Calculated properties

| compound | space group | method | remark | result |
|---|---|---|---|---|
| rutile-type OsO$_2$ | - | PBEsol | - | unit cell volume (Z = 2) 63.12 Å³ |
| rhombohedral CsInS$_2$ | R$\bar{3}$m, rhombohedral | HSE06 | - | unit cell volume (hexagonal axes, 12 atoms) 323.0 Å³ |
| monoclinic Fe$_2$TeSe$_3$ | Pm, monoclinic | r2SCAN | - | unit cell volume 126.1 Å³; number of formula units Z 1 |
| cubic AgCdSb | F$\bar{4}$3m, cubic | PET-OMAD-S (machine-learned potential) | - | unit cell volume 281.1 Å³; number of atoms in the cell 12 |
| orthorhombic NaIO$_2$Br$_2$ | Cmcm, orthorhombic | PBEsol | - | volume of the unit cell (Z = 4) 625.1 Å³ |
| rhombohedral HfNbNi$_2$ | R3m, rhombohedral | r2SCAN | - | conventional cell volume (hexagonal axes, 156 atoms) 2287 Å³; volume per atom 14.66 Å³ |
| rhombohedral InSe | R3m, rhombohedral | PBE+D3(BJ) | - | unit-cell volume (hexagonal axes, 12 atoms) 348.3 Å³; volume per atom 29.03 Å³ |
| rhombohedral Sr₂LaRuO₆ | No. 148 | GAM | not the ground state | conventional cell volume (hexagonal axes) 461.0 Å³; number of formula units Z 3 |
| TaWMo2C4 | Pmm2 | r2SCAN-L | - | cell volume V 86.00 Å³; number of atoms in the cell 8 |
| L12 Pt$_3$In | - | PET-MAD-S 1.6 (machine-learned potential) | - | unit-cell volume 64.75 Å³; number of atoms in the cell 4 |
| monoclinic Hf$_2$ZrPtS$_8$ | C2/m, monoclinic | MACE-MPA-0 (machine-learned potential) | - | unit cell volume (24 atoms) 540.5 Å³ |
| monoclinic BaMg$_2$As$_2$ | C2/m, monoclinic | PBEsol | - | volume of the conventional unit cell 264.2 Å³; number of formula units Z 2 |